At the r2SCAN level, a dilute alloy of Mn in Cu shows a SFE change per unit solute content of -0.413 mJ/m² per at.%, a SFE of the pure metal of 51.074 mJ/m² and a solute-induced volume change ΔV per solute atom of 3.477 Å3.